Calculated properties

- lead manganese tin chloride (Pb₂MnSnCl₈) [P2/m]: r2SCAN+U+rVV10 Θ_CW -4.9 K